According to r2SCAN+U, Na4LiVCl8 [Cmmm, #65] has a T_CW of -0.91 K.
At the r2SCAN with HSE06 band edges level, a Si-on-N antisite defect in Ba5Si2N6 [P212121, #19] (4a (0.14, 0.56, 0.56)) (remark: further charges may be stable) shows a zero-phonon line (ZPL) for hole capture at q = -1 of 1.49 eV, an E_rel (h⁺ capture at q = -1) of 0.39 eV, an average phonon energy for hole capture in charge state -1 of 46 meV, a PL band maximum ħω_max for radiative capture of a VBM hole in charge state -1 of 1.10 eV and an emission linewidth at 300 K for hole capture by the -1 charge state of 0.37 eV.
According to r2SCAN+rVV10, Cmcm BaZnOS (010) with a Fm-3m RbH (100) overlayer has a work of separation per unit area of 0.349 J/m2, a shortest nearest-neighbour distance across the interface of 2.65 Å and an interfacial dipole of -1.70 eV.
According to r2SCAN and HSE06, CuAl2O4 (copper aluminate) [I41/amd, #141] has a static k value of 31.7.